Simulation summary

r2SCAN meta-GGA run on LiIr2O6 (C2/c, monoclinic) finished: formation enthalpy = -0.9 eV/atom
r2SCAN meta-GGA run on LaBi2SbO6 (P2/c, monoclinic) finished: formation enthalpy = -1.9 eV/atom